Calculated properties

Crystal, Symmetry, Case, Theory, Remark, Result
SrMgZn2, "R-3m, no. 166", using the SrMgCu2 cell parameters, MACE-MPA-0 (machine-learned potential), -, lowest optical phonon frequency at Γ (imaginary shown as negative) 93.38 cm⁻¹
SrRu2O6, "P-31m, no. 162", -4.5% biaxial strain parallel to (0001), DFT (LDA), -, lowest optical phonon frequency at Γ (imaginary shown as negative) 110.4 cm⁻¹
Zr3Ag3Cu2, "P-62m, no. 189", -, EAM (force field), doubtful: it relaxed to a cell whose proportions differ from the given one's by over 8%, lowest optical phonon frequency at Γ (imaginary shown as negative) 57.82 cm⁻¹
Pt2CuZn, "I4/mmm, no. 139", -, DFT-PBEsol, -, lowest optical phonon frequency at Γ (imaginary shown as negative) 99.76 cm⁻¹; phonon-limited basal-plane resistivity at 300 K 4.178 uOhm cm; c-axis electron-phonon resistivity at 300 K 3.272 uOhm cm; total EPC strength λ 0.168; mean free path of electrons at 300 K 24.79 nm
Ru3RhPt2, "P3m1, no. 156", -, MACE-MPA-0 (machine-learned potential), -, lowest optical phonon frequency at Γ (imaginary shown as negative) 29.28 cm⁻¹
CdHg2Zn2Se5, "R3m, no. 160", "(0001) biaxial strain, ε_∥ = +3.6%, ε_⊥ = 0", DFT-r2SCAN, -, lowest optical phonon frequency at Γ (imaginary shown as negative) 19.75 cm⁻¹
PtPd2, "P-3m1, no. 164", +3% biaxial strain parallel to (0001), DFT-r2SCAN, -, lowest optical phonon frequency at Γ (imaginary shown as negative) 86.38 cm⁻¹
In2TlAl2Sb5, "Imm2, no. 44", -, PET-OMat-S (machine-learned potential), -, lowest optical phonon frequency at Γ (imaginary shown as negative) 24.45 cm⁻¹
Cd2HgS2Te, "I-4m2, no. 119", -, SevenNet-l3i5 (machine-learned potential), -, lowest optical phonon frequency at Γ (imaginary shown as negative) 33.47 cm⁻¹
NbPd5Zn, "P4/mmm, no. 123", -, PET-OMat-S (machine-learned potential), -, lowest optical phonon frequency at Γ (imaginary shown as negative) 101.1 cm⁻¹
Hg3S2Te, "P63mc, no. 186", -, DFT-r2SCAN, -, lowest optical phonon frequency at Γ (imaginary shown as negative) 10.94 cm⁻¹
CsK2Br3, P-3m1, -, PET-MAD-S 1.6+D3(BJ) (machine-learned potential), -, lowest optical phonon frequency at Γ (imaginary shown as negative) 48.68 cm⁻¹